DFT results

According to r2SCAN + SOC, holes in Bi2GeTe4 (space group R-3m) (remark: The undoped crystal's own electrons and holes change the coefficient by 10 μV/K or more up to 10¹⁹ per cm³ at 300 K, up to 10²⁰ at 600 K and up to 10²⁰ at 900 K, and the second set's often at heavier doping and lower temperature too. Those values hang on the gap, and on giving electrons and holes the same relaxation time. r2SCAN usually makes a gap too narrow. HSE06 gives these bands a gap of 0.07 eV) has a thermopower S with 1e+20 carriers/cm³ at 300 K of 129 uV/K and a thermopower S with 1e+21 carriers/cm³ at 300 K of 42 uV/K.

At the HSE06 level, holes in DyCuSn (space group P63mc) shows a thermopower S with 1e+18 carriers/cm³ at 300 K of -10 uV/K, a thermopower S with 1e+19 carriers/cm³ at 300 K of -10 uV/K, a thermopower S with 1e+20 carriers/cm³ at 300 K of -10 uV/K and a thermopower S with 1e+21 carriers/cm³ at 300 K of 2 uV/K.

At the HSE06 + SOC level, holes in Hf2TiNi4Sb4 (space group I-42m) shows a thermopower S with 1e+18 carriers/cm³ at 300 K of 532 uV/K, a thermopower S with 1e+19 carriers/cm³ at 300 K of 334 uV/K, a thermopower S with 1e+20 carriers/cm³ at 300 K of 141 uV/K and a thermopower S with 1e+21 carriers/cm³ at 300 K of 63 uV/K.

At the r2SCAN + SOC level, holes in CsCl-type LiAg (space group Pm-3m) (remark: The undoped crystal's own electrons and holes change the coefficient by 10 μV/K or more up to 10²⁰ per cm³ at 300 K, up to 10²¹ at 600 K and up to 10²¹ at 900 K, and the second set's often at heavier doping and lower temperature too. Those values, of which some even have their sign reversed, hang on the overlap, and on giving electrons and holes the same relaxation time. r2SCAN can close a real gap. HSE06 gives these bands no gap) shows a thermopower S with 1e+18 carriers/cm³ at 300 K of -3 uV/K, a thermopower S with 1e+19 carriers/cm³ at 300 K of -3 uV/K, a thermopower S with 1e+20 carriers/cm³ at 300 K of -3 uV/K and a thermopower S with 1e+21 carriers/cm³ at 300 K of -3 uV/K.

At the r2SCAN + SOC level, holes in CdGa4As4S (space group R3m) (remark: The undoped crystal's own electrons and holes change the coefficient by 10 μV/K or more up to 10¹⁸ per cm³ at 900 K, and the second set's often at heavier doping and lower temperature too. Those values hang on the gap, and on giving electrons and holes the same relaxation time. r2SCAN usually makes a gap too narrow. HSE06 gives these bands a gap of 1.17 eV) shows a thermopower S with 1e+18 carriers/cm³ at 300 K of 361 uV/K, a thermopower S with 1e+19 carriers/cm³ at 300 K of 177 uV/K and a thermopower S with 1e+20 carriers/cm³ at 300 K of 74 uV/K.

At the r2SCAN + SOC level, conduction electrons in KCu2NbS4 (space group Ama2) shows a thermopower S with 1e+18 carriers/cm³ at 300 K of -700 uV/K, a thermopower S with 1e+19 carriers/cm³ at 300 K of -502 uV/K, a thermopower S with 1e+20 carriers/cm³ at 300 K of -306 uV/K and a thermopower S with 1e+21 carriers/cm³ at 300 K of -121 uV/K.

According to r2SCAN + SOC, conduction electrons in LaP3O9 (space group C2221) (remark: The electrons are so heavy that they may hop rather than move in bands, which the calculation assumes) has a thermopower S with 1e+18 carriers/cm³ at 300 K of -775 uV/K, a thermopower S with 1e+19 carriers/cm³ at 300 K of -576 uV/K, a thermopower S with 1e+20 carriers/cm³ at 300 K of -377 uV/K and a thermopower S with 1e+21 carriers/cm³ at 300 K of -171 uV/K.

At the r2SCAN + SOC level, holes in Y2GeO5 (space group C2/c) shows a thermopower S with 1e+18 carriers/cm³ at 300 K of 709 uV/K, a thermopower S with 1e+19 carriers/cm³ at 300 K of 510 uV/K, a thermopower S with 1e+20 carriers/cm³ at 300 K of 312 uV/K and a thermopower S with 1e+21 carriers/cm³ at 300 K of 109 uV/K.

At the HSE06 + SOC level, conduction electrons in cotunnite-type CaH2 (space group Pnma) shows a thermopower S with 1e+18 carriers/cm³ at 300 K of -567 uV/K, a thermopower S with 1e+19 carriers/cm³ at 300 K of -370 uV/K, a thermopower S with 1e+20 carriers/cm³ at 300 K of -183 uV/K and a thermopower S with 1e+21 carriers/cm³ at 300 K of -56 uV/K.

According to HSE06 + SOC, conduction electrons in Se2S (space group P1) has a thermopower S with 1e+18 carriers/cm³ at 300 K of -468 uV/K, a thermopower S with 1e+19 carriers/cm³ at 300 K of -277 uV/K, a thermopower S with 1e+20 carriers/cm³ at 300 K of -114 uV/K and a thermopower S with 1e+21 carriers/cm³ at 300 K of -28 uV/K.

According to r2SCAN + SOC, holes in Ba2LaInO5 (space group Cmc21) has a thermopower S with 1e+18 carriers/cm³ at 300 K of 688 uV/K, a thermopower S with 1e+19 carriers/cm³ at 300 K of 489 uV/K, a thermopower S with 1e+20 carriers/cm³ at 300 K of 292 uV/K and a thermopower S with 1e+21 carriers/cm³ at 300 K of 105 uV/K.

According to r2SCAN + SOC, holes in Ag2GaAlO4 (space group P-3m1) has a thermopower S with 1e+18 carriers/cm³ at 300 K of 784 uV/K, a thermopower S with 1e+19 carriers/cm³ at 300 K of 586 uV/K, a thermopower S with 1e+20 carriers/cm³ at 300 K of 388 uV/K and a thermopower S with 1e+21 carriers/cm³ at 300 K of 191 uV/K.

According to HSE06 + SOC, electrons in ZrRhSb (space group F-43m) has a thermopower S with 1e+18 carriers/cm³ at 300 K of -647 uV/K, a thermopower S with 1e+19 carriers/cm³ at 300 K of -449 uV/K, a thermopower S with 1e+20 carriers/cm³ at 300 K of -254 uV/K and a thermopower S with 1e+21 carriers/cm³ at 300 K of -88 uV/K.

At the r2SCAN + SOC level, holes in Ba2Mg2Sb3 (space group C2/m) (remark: The undoped crystal's own electrons and holes change the coefficient by 10 μV/K or more up to 10¹⁸ per cm³ at 600 K and up to 10¹⁹ at 900 K, and the second set's often at heavier doping and lower temperature too. Those values hang on the gap, and on giving electrons and holes the same relaxation time. r2SCAN usually makes a gap too narrow. HSE06 gives these bands a gap of 0.68 eV) shows a thermopower S with 1e+18 carriers/cm³ at 300 K of 501 uV/K, a thermopower S with 1e+19 carriers/cm³ at 300 K of 303 uV/K and a thermopower S with 1e+20 carriers/cm³ at 300 K of 114 uV/K.

At the r2SCAN + SOC level, holes in Cs2PtH4 (space group P42/mnm) (remark: The holes are so heavy that they may hop rather than move in bands, which the calculation assumes) shows a thermopower S with 1e+18 carriers/cm³ at 300 K of 782 uV/K, a thermopower S with 1e+19 carriers/cm³ at 300 K of 584 uV/K, a thermopower S with 1e+20 carriers/cm³ at 300 K of 385 uV/K and a thermopower S with 1e+21 carriers/cm³ at 300 K of 188 uV/K.

According to r2SCAN + SOC, electrons in ZnSe (space group Fm-3m) (remark: The undoped crystal's own electrons and holes change the coefficient by 10 μV/K or more up to 10²⁰ per cm³ at 300 K, up to 10²⁰ at 600 K and up to 10²¹ at 900 K, and the second set's often at heavier doping and lower temperature too. Those values, of which some even have their sign reversed, hang on the overlap, and on giving electrons and holes the same relaxation time. r2SCAN can close a real gap. HSE06 gives these bands no gap) has a thermopower S with 1e+18 carriers/cm³ at 300 K of 41 uV/K, a thermopower S with 1e+19 carriers/cm³ at 300 K of 41 uV/K, a thermopower S with 1e+20 carriers/cm³ at 300 K of 38 uV/K and a thermopower S with 1e+21 carriers/cm³ at 300 K of -13 uV/K.

At the HSE06 + SOC level, holes in SrZnSbF (space group P4/nmm) shows a thermopower S with 1e+18 carriers/cm³ at 300 K of 450 uV/K, a thermopower S with 1e+19 carriers/cm³ at 300 K of 254 uV/K, a thermopower S with 1e+20 carriers/cm³ at 300 K of 92 uV/K and a thermopower S with 1e+21 carriers/cm³ at 300 K of 40 uV/K.

At the r2SCAN + SOC level, holes in NaMgF3 (space group Cmcm) (remark: The holes are so heavy that they may hop rather than move in bands, which the calculation assumes) shows a thermopower S with 1e+18 carriers/cm³ at 300 K of 799 uV/K, a thermopower S with 1e+19 carriers/cm³ at 300 K of 601 uV/K, a thermopower S with 1e+20 carriers/cm³ at 300 K of 407 uV/K and a thermopower S with 1e+21 carriers/cm³ at 300 K of 238 uV/K.

According to r2SCAN + SOC, holes in CaSnTeO6 (space group P-31c) (remark: The holes are so heavy that they may hop rather than move in bands, which the calculation assumes) has a thermopower S with 1e+18 carriers/cm³ at 300 K of 733 uV/K, a thermopower S with 1e+19 carriers/cm³ at 300 K of 535 uV/K, a thermopower S with 1e+20 carriers/cm³ at 300 K of 338 uV/K and a thermopower S with 1e+21 carriers/cm³ at 300 K of 154 uV/K.

According to r2SCAN + SOC, electrons in Na2SnGe2O6(OH)2 (space group P-1) has a thermopower S with 1e+18 carriers/cm³ at 300 K of -381 uV/K, a thermopower S with 1e+19 carriers/cm³ at 300 K of -192 uV/K and a thermopower S with 1e+20 carriers/cm³ at 300 K of -58 uV/K.

According to r2SCAN + SOC, holes in SrZrSi2O7 (space group P21/c) (remark: The holes are so heavy that they may hop rather than move in bands, which the calculation assumes) has a thermopower S with 1e+18 carriers/cm³ at 300 K of 682 uV/K, a thermopower S with 1e+19 carriers/cm³ at 300 K of 484 uV/K and a thermopower S with 1e+20 carriers/cm³ at 300 K of 286 uV/K.

At the HSE06 + SOC level, holes in Ba2ZnZrS5 (space group Cmc21) shows a thermopower S with 1e+18 carriers/cm³ at 300 K of 572 uV/K, a thermopower S with 1e+19 carriers/cm³ at 300 K of 376 uV/K and a thermopower S with 1e+20 carriers/cm³ at 300 K of 192 uV/K.

At the HSE06 + SOC level, conduction electrons in Ca2WO5 (space group C2) shows a thermopower S with 1e+18 carriers/cm³ at 300 K of -643 uV/K, a thermopower S with 1e+19 carriers/cm³ at 300 K of -446 uV/K, a thermopower S with 1e+20 carriers/cm³ at 300 K of -256 uV/K and a thermopower S with 1e+21 carriers/cm³ at 300 K of -102 uV/K.

At the HSE06 + SOC level, holes in Sn3SeS3 (space group P21/m) shows a thermopower S with 1e+18 carriers/cm³ at 300 K of 386 uV/K, a thermopower S with 1e+19 carriers/cm³ at 300 K of 234 uV/K and a thermopower S with 1e+20 carriers/cm³ at 300 K of 60 uV/K.

According to r2SCAN + SOC, holes in IrSbS4 (space group C2/m) (remark: The undoped crystal's own electrons and holes change the coefficient by 10 μV/K or more up to 10¹⁸ per cm³ at 900 K, and the second set's often at heavier doping and lower temperature too. Those values hang on the gap, and on giving electrons and holes the same relaxation time. r2SCAN usually makes a gap too narrow. HSE06 gives these bands a gap of 1.78 eV) has a thermopower S with 1e+18 carriers/cm³ at 300 K of 685 uV/K, a thermopower S with 1e+19 carriers/cm³ at 300 K of 487 uV/K, a thermopower S with 1e+20 carriers/cm³ at 300 K of 291 uV/K and a thermopower S with 1e+21 carriers/cm³ at 300 K of 113 uV/K.

According to HSE06 + SOC, holes in CuMg2GaSe4 (space group I-42m) has a thermopower S with 1e+18 carriers/cm³ at 300 K of 539 uV/K, a thermopower S with 1e+19 carriers/cm³ at 300 K of 346 uV/K, a thermopower S with 1e+20 carriers/cm³ at 300 K of 181 uV/K and a thermopower S with 1e+21 carriers/cm³ at 300 K of 76 uV/K.

According to r2SCAN + SOC, holes in Si(CN2)2 (space group Pn-3m) has a thermopower S with 1e+18 carriers/cm³ at 300 K of 721 uV/K, a thermopower S with 1e+19 carriers/cm³ at 300 K of 522 uV/K, a thermopower S with 1e+20 carriers/cm³ at 300 K of 324 uV/K and a thermopower S with 1e+21 carriers/cm³ at 300 K of 129 uV/K.

According to r2SCAN + SOC, holes in ScAlO3 perovskite (space group Pnma) has a thermopower S with 1e+18 carriers/cm³ at 300 K of 583 uV/K, a thermopower S with 1e+19 carriers/cm³ at 300 K of 386 uV/K, a thermopower S with 1e+20 carriers/cm³ at 300 K of 198 uV/K and a thermopower S with 1e+21 carriers/cm³ at 300 K of 71 uV/K.

At the r2SCAN + SOC level, conduction electrons in Rb3PdH5 (space group P4/mbm) shows a thermopower S with 1e+18 carriers/cm³ at 300 K of -591 uV/K, a thermopower S with 1e+19 carriers/cm³ at 300 K of -397 uV/K, a thermopower S with 1e+20 carriers/cm³ at 300 K of -229 uV/K and a thermopower S with 1e+21 carriers/cm³ at 300 K of -103 uV/K.

According to r2SCAN + SOC, conduction electrons in ZnGa3ON3 (space group P1) has a thermopower S with 1e+18 carriers/cm³ at 300 K of -280 uV/K, a thermopower S with 1e+19 carriers/cm³ at 300 K of -111 uV/K and a thermopower S with 1e+20 carriers/cm³ at 300 K of -30 uV/K.

At the HSE06 + SOC level, conduction electrons in monoclinic BaMo2TeO9 (remark: The electrons are so heavy that they may hop rather than move in bands, which the calculation assumes) shows a thermopower S with 1e+18 carriers/cm³ at 300 K of -778 uV/K, a thermopower S with 1e+19 carriers/cm³ at 300 K of -580 uV/K, a thermopower S with 1e+20 carriers/cm³ at 300 K of -383 uV/K and a thermopower S with 1e+21 carriers/cm³ at 300 K of -190 uV/K.

According to HSE06 + SOC, holes in K2PdCl4 (space group P4/mmm) has a thermopower S with 1e+18 carriers/cm³ at 300 K of 767 uV/K, a thermopower S with 1e+19 carriers/cm³ at 300 K of 569 uV/K, a thermopower S with 1e+20 carriers/cm³ at 300 K of 371 uV/K and a thermopower S with 1e+21 carriers/cm³ at 300 K of 174 uV/K.